| compound | symmetry | method | field gradient Vzz (Ca) [×10²¹ V/m²] | field gradient's asymmetry (Ca) | quadrupole coupling size (Ca) [MHz] | highest NQR line (Ca) [MHz] | field gradient Vzz (Mg) [×10²¹ V/m²] | field gradient's asymmetry (Mg) |
|---|---|---|---|---|---|---|---|---|
| CaMgAg4 | No. 12 | r2SCAN | -0.81 | 0.07 | 0.803 | 0.172 | -0.35 | 0.96 |